We ran r2SCAN50 on ordered Hf₀.₇₅Zr₀.₂₅S₂ in P2/m (remark: doubtful: it includes the strain energy of another functional's geometry) and found that its relative energy E_rel (reference: R-3m ordering) is 0.145 meV per atom.